First-principles data

r2SCAN gives Na3Cr3TiSe8 (space group R-3m) a valence-band effective DOS at 300 K of 4.5e+19 cm^-3, a separation of the two highest valence bands in the VBM spin channel of 0.00 eV and an energy spacing ΔE between the α- and β-spin valence-band tops of 0.07 eV. r²SCAN+U+rVV10 gives K2Mn3Cl8 (space group R-3m) a valence-band effective DOS at 300 K of 9.8e+19 cm^-3, a separation of the two highest valence bands in the VBM spin channel of 0.06 eV and an energy spacing ΔE between the α- and β-spin valence-band tops of 1.07 eV. r²SCAN+U gives Fe2OF3 (space group Amm2) a valence-band effective DOS at 300 K of 1.4e+21 cm^-3, a separation of the two highest valence bands in the VBM spin channel of 2.43 eV and an energy spacing ΔE between the α- and β-spin valence-band tops of 1.43 eV. r²SCAN+U gives Ni3Mn2W(PO4)6 (space group P1) a valence-band effective DOS at 300 K of 1.9e+20 cm^-3, a separation of the two highest valence bands in the VBM spin channel of 0.03 eV and an energy spacing ΔE between the α- and β-spin valence-band tops of 0.24 eV. r²SCAN+U predicts that In3UBr7 (space group P1) has a valence-band effective DOS at 300 K of 8.9e+19 cm^-3, a separation of the two highest valence bands in the VBM spin channel of 0.20 eV and an energy spacing ΔE between the α- and β-spin valence-band tops of 0.13 eV. r²SCAN+U gives Li7Co3Mn2O12 (space group C2/m) a valence-band effective DOS at 300 K of 1.4e+21 cm^-3, a separation of the two highest valence bands in the VBM spin channel of 0.12 eV and an energy spacing ΔE between the α- and β-spin valence-band tops of 0.00 eV. r²SCAN+U gives La4Co3CrO12 (space group P-1) a valence-band effective DOS at 300 K of 1.6e+20 cm^-3, a separation of the two highest valence bands in the VBM spin channel of 0.13 eV and an energy spacing ΔE between the α- and β-spin valence-band tops of 0.76 eV. r2SCAN predicts that PbPuF6 (space group R-3m) has a valence-band effective DOS at 300 K of 3.5e+19 cm^-3, a separation of the two highest valence bands in the VBM spin channel of 0.42 eV and an energy spacing ΔE between the α- and β-spin valence-band tops of 1.24 eV. r²SCAN+U predicts that Hg3UTe2Br6 (space group C2/m) has a valence-band effective DOS at 300 K of 1.5e+20 cm^-3, a separation of the two highest valence bands in the VBM spin channel of 0.00 eV and an energy spacing ΔE between the α- and β-spin valence-band tops of 0.40 eV. r2SCAN gives Nb3Si(PO4)6 (space group R3) a valence-band effective DOS at 300 K of 2.2e+20 cm^-3. r2SCAN gives Rb3EuF7 (space group Cm) a valence-band effective DOS at 300 K of 9.7e+20 cm^-3, a separation of the two highest valence bands in the VBM spin channel of 0.00 eV and an energy spacing ΔE between the α- and β-spin valence-band tops of 0.10 eV. r2SCAN predicts that CmVS3 (space group Pnma) has a valence-band effective DOS at 300 K of 9.9e+19 cm^-3, a separation of the two highest valence bands in the VBM spin channel of 0.00 eV and an energy spacing ΔE between the α- and β-spin valence-band tops of 0.17 eV. r²SCAN+rVV10 predicts that NaGdBr4 (space group P-1) has a valence-band effective DOS at 300 K of 7.2e+19 cm^-3, a separation of the two highest valence bands in the VBM spin channel of 0.00 eV and an energy spacing ΔE between the α- and β-spin valence-band tops of 0.05 eV. r2SCAN gives Tl4PbPu3O12 (space group Im-3m) a valence-band effective DOS at 300 K of 4.3e+19 cm^-3, a separation of the two highest valence bands in the VBM spin channel of 0.20 eV and an energy spacing ΔE between the α- and β-spin valence-band tops of 0.68 eV. r²SCAN+U+rVV10 predicts that RbMnICl6 (space group Cm) has a valence-band effective DOS at 300 K of 3.8e+20 cm^-3, a separation of the two highest valence bands in the VBM spin channel of 0.00 eV and an energy spacing ΔE between the α- and β-spin valence-band tops of 0.02 eV. r²SCAN+rVV10 gives C12H20MnN6O8S2 (space group C2/m) a valence-band effective DOS at 300 K of 6.3e+20 cm^-3, a separation of the two highest valence bands in the VBM spin channel of 0.13 eV and an energy spacing ΔE between the α- and β-spin valence-band tops of 1.27 eV. r²SCAN+rVV10 predicts that TlCuPuSe3 (space group Cmcm) has a valence-band effective DOS at 300 K of 1.7e+20 cm^-3, a separation of the two highest valence bands in the VBM spin channel of 0.03 eV and an energy spacing ΔE between the α- and β-spin valence-band tops of 0.10 eV. r2SCAN predicts that CeCuOS (space group P4/nmm) has a valence-band effective DOS at 300 K of 7.6e+20 cm^-3, a separation of the two highest valence bands in the VBM spin channel of 0.03 eV and an energy spacing ΔE between the α- and β-spin valence-band tops of 1.31 eV. r²SCAN+U predicts that NaCd2MoF8 (space group Cmmm) has a valence-band effective DOS at 300 K of 1e+21 cm^-3, a separation of the two highest valence bands in the VBM spin channel of 0.00 eV and an energy spacing ΔE between the α- and β-spin valence-band tops of 2.15 eV. r2SCAN gives Rb2Li2PuO6 (space group R-3m) a valence-band effective DOS at 300 K of 6.1e+20 cm^-3, a separation of the two highest valence bands in the VBM spin channel of 0.06 eV and an energy spacing ΔE between the α- and β-spin valence-band tops of 0.05 eV. r²SCAN+rVV10 predicts that ordered Rb0.5Na0.5NpBr4 (space group P-1) has a valence-band effective DOS at 300 K of 1.7e+20 cm^-3, a separation of the two highest valence bands in the VBM spin channel of 0.03 eV and an energy spacing ΔE between the α- and β-spin valence-band tops of 1.85 eV. r²SCAN+U+rVV10 gives Fe2OsBr8 (space group C2/m) a valence-band effective DOS at 300 K of 3.7e+20 cm^-3, a separation of the two highest valence bands in the VBM spin channel of 0.43 eV and an energy spacing ΔE between the α- and β-spin valence-band tops of 0.36 eV. r2SCAN gives orthorhombic perovskite barium plutonate a valence-band effective DOS at 300 K of 3.9e+19 cm^-3, a separation of the two highest valence bands in the VBM spin channel of 0.08 eV and an energy spacing ΔE between the α- and β-spin valence-band tops of 1.96 eV. r²SCAN+rVV10 gives KEuI3 (space group Cmcm) a valence-band effective DOS at 300 K of 2.6e+21 cm^-3, a separation of the two highest valence bands in the VBM spin channel of 0.00 eV and an energy spacing ΔE between the α- and β-spin valence-band tops of 2.63 eV. r²SCAN+rVV10 predicts that AgPuI4 (space group P2/m) has a valence-band effective DOS at 300 K of 4e+19 cm^-3 and a separation of the two highest valence bands in the VBM spin channel of 0.15 eV. r2SCAN gives K2IrH2F8 (space group P21/c) a valence-band effective DOS at 300 K of 9.8e+20 cm^-3, a separation of the two highest valence bands in the VBM spin channel of 0.00 eV and an energy spacing ΔE between the α- and β-spin valence-band tops of 0.26 eV. r²SCAN+U predicts that NaCd2CrF8 (space group Cmmm) has a valence-band effective DOS at 300 K of 1.7e+21 cm^-3, a separation of the two highest valence bands in the VBM spin channel of 0.00 eV and an energy spacing ΔE between the α- and β-spin valence-band tops of 1.39 eV. r2SCAN predicts that HgPaF6 (space group Fm-3m) has a valence-band effective DOS at 300 K of 4.6e+20 cm^-3. r²SCAN+U predicts that Zn9Mn3(PO4)8 (space group P-1) has a valence-band effective DOS at 300 K of 9.1e+20 cm^-3, a separation of the two highest valence bands in the VBM spin channel of 0.00 eV and an energy spacing ΔE between the α- and β-spin valence-band tops of 0.02 eV. r2SCAN gives Eu3B2S6 (space group C2/c) a valence-band effective DOS at 300 K of 2.5e+21 cm^-3, a separation of the two highest valence bands in the VBM spin channel of 0.00 eV and an energy spacing ΔE between the α- and β-spin valence-band tops of 2.02 eV. r2SCAN predicts that Rb2Y2BiO6 (space group C2/m) has a valence-band effective DOS at 300 K of 8.1e+20 cm^-3, a separation of the two highest valence bands in the VBM spin channel of 1.36 eV and an energy spacing ΔE between the α- and β-spin valence-band tops of 1.32 eV. r²SCAN+U predicts that Rb3WF7 (space group P4/mbm) has a valence-band effective DOS at 300 K of 1.2e+21 cm^-3, a separation of the two highest valence bands in the VBM spin channel of 0.00 eV and an energy spacing ΔE between the α- and β-spin valence-band tops of 1.59 eV.